First-principles data

| Crystal | Symmetry | System | Functional | Remark | Result |
|---|---|---|---|---|---|
| RuUB4 | Cmmm | - | DFT (r2SCAN) | - | bulk modulus 237 GPa |
| Ca2PI | R-3m | - | a thermal average over PBEsol's bands (fitted to HSE06's) | - | electrons' conductivity mass 0.46 mₑ |
| MoW4Mg5Sr10O30 | P-1 | - | DFT (r2SCAN) | - | field gradient Vzz (Mo) 0.93 ×10²¹ V/m²; field gradient's asymmetry (Mo) 0.14; quadrupole coupling size (Mo) 0.492 MHz; highest NQR line (Mo) 0.147 MHz |
| cubic boron arsenide | F-43m | silicon dopant on a boron site (Si_B), at the chemical potential limit most favorable to the defect | r2SCAN with HSE06 band edges | further charges may be stable | formation energy with Fermi level at valence band top (charge +1) 0.92 eV; formation energy with Fermi level at valence band top (charge 0) 2.70 eV |
| AgH2As3O9 | P-1 | - | DFT (r2SCAN) | - | mean electron effective mass 0.44 m_e |
| MoBr3 (molybdenum tribromide) | P63/mcm | - | r2SCAN+U+rVV10 and HSE06 | - | static dielectric constant 5 |
| chlorine at an interfacial interstitial position in the NiGe(212)/Ge(001) contact | - | 1.55·10¹⁴ at./cm² | hybrid DFT (HSE06) | another sort of site lies lower; the contact is strongly strained; an idealized interface; the same calculation in r2SCAN failed its lab check | segregation energy (from the interior of Ge) -2.01 eV; segregation energy (from the interior of NiGe) -3.10 eV; partition energy (inside NiGe less inside Ge) 1.09 eV |
| YRuSi2 | P21/m | - | DFT (r2SCAN) | - | volume 18 Å³/atom |
| Lu4ZrN4 | C2/m | (001) surface | DFT (r2SCAN) | - | surface energy 1.5 J/m2 |
| Au3Ga2Bi2 | C2/m | - | DFT (r2SCAN) | - | resistivity times mean free path along worst axis 29.2 ×10⁻¹⁶ Ω m² |
| PdCoZr4 | P4/mcc | - | PET-OMat-S (machine-learned potential) | - | volume 19 Å³/atom |
| YSc2N3 | Immm | - | DFT (r2SCAN) | - | hole mass (harmonic mean over directions) 0.363 m_e; shear modulus (Hill average) 146.6 GPa; Young's modulus (Hill average) 351.2 GPa; Poisson's ratio (Hill average) 0.198; longitudinal speed of sound in a polycrystal 8.944 km/s |